Simulation summary

At the rev-vdW-DF2 level, LiScCuAl (space group F-43m) (on the lattice of LiScAuAl) shows a lowest zone-center optical phonon frequency (negative if imaginary) of 145.1 cm^-1.

At the PET-MAD-S 1.6 (machine-learned potential) level, In3GaAs3Sb (space group Pm) shows a lowest zone-center optical phonon frequency (negative if imaginary) of 37.26 cm^-1.

According to r2SCAN meta-GGA, In3GaP3Bi (space group Cm) has a lowest zone-center optical phonon frequency (negative if imaginary) of 24.97 cm^-1.

According to DFT (PBEsol), Nb2V4N3 (space group C2) has a lowest zone-center optical phonon frequency (negative if imaginary) of 168.7 cm^-1.

At the HSE06 hybrid DFT level, CaRu2Al3 (space group P4/mmm) shows a lowest zone-center optical phonon frequency (negative if imaginary) of 99.53 cm^-1.

According to DFT (PBEsol), Ga2Al3P2Sb3 (space group R3m) (at 1.5 GPa) has a lowest zone-center optical phonon frequency (negative if imaginary) of 34.15 cm^-1.

At the r2SCAN meta-GGA level, Al2B3N5 (space group R3m) (-1.5% biaxial strain in the (0001) plane) shows a lowest zone-center optical phonon frequency (negative if imaginary) of 145.1 cm^-1, a mean phonon thermal conductivity κph at a temperature of 300 K of 107.7 W/m-K, a phonon thermal conductivity κph in the plane normal to c at 300 K of 135.3 W/m-K and an orientation-averaged phonon thermal conductivity at 300 K for isotopically pure material of 113.5 W/m-K.

According to SevenNet-0 (machine-learned potential), Nb9Fe2Ru (space group C2/m) has a lowest zone-center optical phonon frequency (negative if imaginary) of 26.44 cm^-1.

According to r2SCAN meta-GGA, HfSn3O8 (space group C222) has a lowest zone-center optical phonon frequency (negative if imaginary) of 105.9 cm^-1, a mean phonon thermal conductivity κph at a temperature of 300 K of 18.07 W/m-K and an orientation-averaged phonon thermal conductivity at 300 K for isotopically pure material of 18.34 W/m-K.

At the DFT (PBEsol) level, Ta2Si3C5 (space group P3m1) (-0.75% uniaxial strain along [0001]) shows a lowest zone-center optical phonon frequency (negative if imaginary) of 57.52 cm^-1.

At the DFT (PBEsol) level, BaSnBiTaO6 (space group Cm) shows a lowest zone-center optical phonon frequency (negative if imaginary) of 65.17 cm^-1, an average high-frequency dielectric constant of 5.864 and a directionally averaged long-wavelength refractive index of 2.422.

At the SevenNet-l3i5 (machine-learned potential) level, Pb3Ge5 (space group Pmm2) shows a lowest zone-center optical phonon frequency (negative if imaginary) of 23.10 cm^-1.

According to MACE-MPA-0 (machine-learned potential), Zn5HgO6 (space group C2/m) has a lowest zone-center optical phonon frequency (negative if imaginary) of -56.10 cm^-1.

At the HSE06 hybrid DFT level, cobalt metastannate (space group R-3) shows a lowest zone-center optical phonon frequency (negative if imaginary) of 137.2 cm^-1.

According to BEEF-vdW, Cd2Zn2STe2Se (space group Pm) has a lowest zone-center optical phonon frequency (negative if imaginary) of 18.15 cm^-1.

According to MACE-MPA-0 (machine-learned potential), TaVCrRu (space group P4mm) has a lowest zone-center optical phonon frequency (negative if imaginary) of 120.7 cm^-1.

At the r2SCAN+D3(BJ) level, As2OSeS (space group P1) (-2.4% biaxial strain in the (010) plane, other dimensions held) shows a lowest zone-center optical phonon frequency (negative if imaginary) of 49.84 cm^-1.

At the HSE06 hybrid DFT level, Bi2O2S (space group P-3m1) (+2% biaxial strain in the (0001) plane, other dimensions held) shows a lowest zone-center optical phonon frequency (negative if imaginary) of 34.02 cm^-1.

At the DFT (PBEsol) level, lanthanum indate (space group P6_3/mmc) (at 8 GPa) shows a lowest zone-center optical phonon frequency (negative if imaginary) of 68.61 cm^-1.

According to HSE06 hybrid DFT, BaFeO3 (space group Pm-3m) (-0.75% biaxial strain in the (001) plane) has a lowest zone-center optical phonon frequency (negative if imaginary) of 110.9 cm^-1.

According to DFT (PBEsol), ScPtGa (space group P-6m2) has a lowest zone-center optical phonon frequency (negative if imaginary) of 103.4 cm^-1, a phonon-limited in-plane resistivity ρab at 300 K of 67.62 μΩ cm, a c-axis electron-phonon resistivity at 300 K of 28.53 μΩ cm, an EPC constant λ of 0.956 and an electronic MFP λe (T = 300 K) of 2.911 nm.

According to r2SCAN+D4, CsLiI2 (space group P4/nmm) has a lowest zone-center optical phonon frequency (negative if imaginary) of 22.38 cm^-1, an average high-frequency dielectric constant of 3.065, a directionally averaged long-wavelength refractive index of 1.751 and a ne − no of -0.034.

At the r2SCAN meta-GGA level, Mg3Zn5S5Se3 (space group P3m1) shows a lowest zone-center optical phonon frequency (negative if imaginary) of 29.11 cm^-1, an average high-frequency dielectric constant of 5.074, a directionally averaged long-wavelength refractive index of 2.252 and a ne − no of -0.053.

According to DFT (PBEsol), Zr3Pt (space group Pm-3n) has a lowest zone-center optical phonon frequency (negative if imaginary) of 94.92 cm^-1, an EPC constant λ of 1.054 and an electronic MFP λe (T = 300 K) of 1.650 nm.

At the DFT (PBEsol) level, La2Pd2O3N (space group Fmmm) (on the lattice of La2Ni2O3N) shows a lowest zone-center optical phonon frequency (negative if imaginary) of -381.0 cm^-1.

At the DFT (PBEsol) level, Cu2Al2S3Te (space group C2) (+2.25% biaxial strain in the (100) plane, other dimensions held) shows a lowest zone-center optical phonon frequency (negative if imaginary) of 71.66 cm^-1.

At the r2SCAN+D3(BJ)-ATM level, RbMgSbBr6 (space group P312) shows a lowest zone-center optical phonon frequency (negative if imaginary) of 23.19 cm^-1, an average high-frequency dielectric constant of 3.385, a directionally averaged long-wavelength refractive index of 1.840 and a ne − no of -0.186.

According to DFT (PBEsol), epsilon-Ag3Sn (-0.75% uniaxial strain along [010]) has a lowest zone-center optical phonon frequency (negative if imaginary) of 64.97 cm^-1.

According to B3PW91, MgBe2ZnS4 (space group P-42m) (+2% biaxial strain in the (001) plane) has a lowest zone-center optical phonon frequency (negative if imaginary) of 120.3 cm^-1.

At the r2SCAN+D3(BJ) level, MgLa2TiO6 (space group C2/m) shows a lowest zone-center optical phonon frequency (negative if imaginary) of 83.96 cm^-1, an average high-frequency dielectric constant of 4.860 and a directionally averaged long-wavelength refractive index of 2.204.

At the MACE-MPA-0 (machine-learned potential) level, Ca5Ga (space group P4/mmm) shows a lowest zone-center optical phonon frequency (negative if imaginary) of 56.08 cm^-1.

According to PET-OMat-S (machine-learned potential), Ta2Al (space group P6_3/mmc) has a lowest zone-center optical phonon frequency (negative if imaginary) of 22.66 cm^-1.